{"formula": "Ti3Mo2", "sg": "R-3m", "case": "+1% biaxial strain in the (0001) plane", "xc": "HSE06", "lowest zone-center optical phonon frequency (negative if imaginary) [cm-1]": 134.2}
{"formula": "Cu2ZnSiTe3S", "sg": "Cm", "case": "(11-1) surface, ending in half a plane of Zn over S, from the bulk band edges", "xc": "HSE06", "E_vac − E_CBM [eV]": 4.51}
{"formula": "NiPd3Sb2", "sg": "Ibam", "xc": "r²SCAN", "electronic DOS at the Fermi energy [per eV per atom]": 0.66}
{"formula": "LaBiCl6", "sg": "C2/m", "xc": "r2SCAN+rVV10", "in-plane electron mass [mₑ]": 1.7, "electron DOS mass mde [mₑ]": 6.8, "effective density of states in the conduction band at 300 K [cm^-3]": 4.5e+20, "energy distance from the lowest conduction band to the next [eV]": 0.00, "hole effective mass mp* [mₑ]": 1.2, "in-plane hole effective mass [mₑ]": 0.84}
{"formula": "Sr4Ti3O10", "sg": "I4/mmm", "xc": "r²SCAN", "phonon thermal conductivity κph in the direction where it is highest, from the Boltzmann equation with r2SCAN at 300 K [W/m·K]": 4.89}
{"formula": "SmAgAs2", "sg": "P4/nmm", "xc": "r²SCAN", "mean Bader effective charge QB of Sm [e]": 1.65, "mean Bader effective charge QB of Ag [e]": 0.02, "mean Bader effective charge QB of As [e]": -0.83}
{"formula": "Co8In", "sg": "I4/mmm", "xc": "r²SCAN", "μ_0M_s [T]": 1.53, "DOS spin polarization at EF [%]": -48}
{"formula": "C54 TiSi2", "sg": "Fddd", "experiment": "shear modulus = 115 GPa, Young's modulus = 255.6 GPa (orthorhombic), Poisson's ratio = 0.24", "xc": "PBE+D3", "rigidity modulus μ of the isotropic aggregate [GPa]": 125, "aggregate Young's modulus [GPa]": 296, "ν_iso": 0.186, "single-crystal elastic constant C11 [GPa]": 350, "single-crystal elastic constant C12 [GPa]": 29.5, "single-crystal elastic constant C13 [GPa]": 87.9}